Mn3AlN [Pm-3m] | r²SCAN+rVV10 | net magnetic moment: 0.00 μB per formula unit
HfSSe5V2 [P3m1, no. 156] | LDA (remark: another spin order may be lower) | net magnetic moment: 1.03 μB per formula unit
Mn2Bi2Pb4O13 [Imm2] | r2SCAN (remark: another spin order may be lower) | net magnetic moment: 6.01 μB per formula unit
manganese tungsten boride MnWB4 [Immm, no. 71] | OFR2 (remark: another spin order may be lower) | net magnetic moment: 3.08 μB per formula unit